DFT results

HSE06 hybrid DFT run on NaGaP (C2/m) finished: volume of the unit cell = 758.9 Å³, number of atoms in the cell = 36
DFT (PBEsol) run on CuInF4 (C2/m) finished: volume of the unit cell (12 atoms) = 168.8 Å³
HSE06 hybrid DFT run on Ba3CaTiWO9 (P63mc) finished: volume of the unit cell = 448.5 Å³, number of formula units Z = 2
HSE06+D3(BJ) run on GeBiTe3 (P-31m) finished: volume of the unit cell = 313.0 Å³, number of atoms in the cell = 10
r2SCAN meta-GGA run on LiCaBi (Pnma) finished: volume of the unit cell = 312.3 Å³, number of atoms in the cell = 12, volume per atom = 26.02 Å³
r²SCAN+rVV10 run on indium monochloride (Cmcm) finished: volume of the unit cell = 225.0 Å³, number of formula units Z = 4
r2SCAN meta-GGA run on ScHf4Zr3 (Pmm2) finished: volume of the unit cell (8 atoms) = 181.1 Å³
r2SCAN meta-GGA run on SrMnPF (P4/nmm) finished: volume of the unit cell = 146.2 Å³, number of formula units Z = 2
r2SCAN meta-GGA run on LiLaGeS4 (P21) finished: volume of the unit cell (14 atoms) = 350.7 Å³
r2SCAN meta-GGA run on ZrIn2Zn (I4/mmm) finished: volume of the unit cell (Z = 2) = 165.0 Å³, volume per atom = 20.62 Å³
DFT (PBE) run on TiVC2 (R-3m) finished: volume of the unit cell (hexagonal axes, 12 atoms) = 114.9 Å³
DFT (PBE) run on In2GaAlN4 (P3m1) finished: volume of the unit cell (8 atoms) = 108.3 Å³
PET-MAD-S 1.6 (machine-learned potential) run on Ti2RuSi2 (C2/m) finished: volume of the unit cell = 145.2 Å³, number of atoms in the cell = 10, volume per atom = 14.52 Å³
DFT (PBEsol) run on Ga5Al2As5Sb2 (R3m) finished: volume of the unit cell (hexagonal axes, 42 atoms) = 1028 Å³
r2SCAN meta-GGA run on LaMn3Ni2 (P6/mmm) finished: volume of the unit cell = 296.6 Å³, number of formula units Z = 3, volume per atom = 16.48 Å³
r2SCAN meta-GGA run on LaPtIn4Ga2 (P4/mmm) finished: volume of the unit cell = 183.0 Å³, number of formula units Z = 1
r2SCAN meta-GGA run on HfFeNi4 (R3m) finished: volume of the unit cell (hexagonal axes) = 223.6 Å³, number of formula units Z = 3
revPBE run on ZrPdSn (F-43m) finished: volume of the unit cell = 264.6 Å³, number of formula units Z = 4
SevenNet-l3i5 (machine-learned potential) run on Ba4Zn2PNAs2 (Pm) finished: volume of the unit cell (Z = 1) = 300.0 Å³
r²SCAN+rVV10 run on Ga2GeBr6Cl2 (P-3) finished: volume of the unit cell = 355.6 Å³, number of formula units Z = 1
DFT (PBE) run on Ti6NiZn (Pm-3) finished: volume of the unit cell (8 atoms) = 124.9 Å³, volume per atom = 15.62 Å³
DFT (PBE) run on Cr3Ge (Pm-3m) finished: volume of the unit cell (Z = 1) = 49.12 Å³, volume per atom = 12.28 Å³
PET-OMat-S (machine-learned potential) run on potassium hexabromotellurate(IV) (I4/m) finished: volume of the unit cell (Z = 2) = 664.7 Å³
r²SCAN+rVV10 run on KGd2YO4I2 (P4/mmm) finished: volume of the unit cell (10 atoms) = 214.1 Å³, volume per atom = 21.41 Å³